Simulation summary

According to r2SCAN+rVV10, the lanthanum sulfide La₈S₁₁ (space group Cmcm, no. 63) has a mean Bader charge on lanthanum atoms of 1.85 e and a mean Bader charge on sulfur atoms of -1.34 e.
According to r2SCAN+rVV10, AgSnGeTe₃ (space group P2₁/m, no. 11) has a mean Bader charge on silver atoms of 0.11 e, a mean Bader charge on tin atoms of 0.68 e, a mean Bader charge on germanium atoms of 0.39 e and a mean Bader charge on tellurium atoms of -0.39 e.
According to r2SCAN meta-GGA, HfNiCuZn intermetallic (space group F-43m, no. 216) has a mean Bader charge on hafnium atoms of 1.57 e, a mean Bader charge on nickel atoms of -0.87 e, a mean Bader charge on copper atoms of -0.64 e and a mean Bader charge on zinc atoms of -0.06 e.
According to r2SCAN meta-GGA, LaRhSn intermetallic (space group P-62m, no. 189) has a mean Bader charge on lanthanum atoms of 1.41 e, a mean Bader charge on rhodium atoms of -1.21 e and a mean Bader charge on tin atoms of -0.20 e.